First-principles data

compound, space group, case, functional, result, observed
β-HgS, F-43m, -, DFT-PBEsol, Cp at 300 K 47.00 J/(mol K); entropy at 298.15 K 87.48 J/(mol K), "heat capacity 48.8 J/(mol K) (sphalerite, 300 K), standard entropy 19.9 cal/(mol K) (metacinnabar)"
Li, Im-3m, at 3 GPa, DFT-PBE, Cp at 300 K 22.47 J/(mol K); entropy at 298.15 K 24.98 J/(mol K), "Li (bcc, Im-3m) at ambient pressure: heat capacity 24.6 J/(mol K) (298 K), standard entropy 29.12 J/(mol K) (298 K)"
CuAlTe2, I-42d, -, DFT-PBEsol, Cp at 300 K 94.20 J/(mol K); entropy at 298.15 K 150.48 J/(mol K), -
body-centered cubic Na, -, at 6 GPa, DFT-PBEsol, Cp at 300 K 24.59 J/(mol K); entropy at 298.15 K 39.71 J/(mol K), "Na (Im-3m) at ambient pressure: heat capacity 28 J/(mol K) (273 to 373 K, mean over 0 to 100 C), standard entropy 51.05 J/(mol K) (298 K)"
NaYSe2, R-3m, -, DFT-PBEsol, "Cp at 300 K 98.20 J/(mol K); entropy at 298.15 K 149.24 J/(mol K); n_avg (long-wavelength limit, mean over directions) 2.492; optical birefringence (extraordinary minus ordinary) -0.353", -